Pr$_2$Ru$_3$Ge$_5$ in No. 128, Pr 3d photoelectron line, reference: fcc praseodymium, in space group 225 by DFT-r2SCAN => XPS chemical shift 0.19 eV, initial-state component of the XPS chemical shift -0.30 eV, core-level shift due to final-state effects 0.50 eV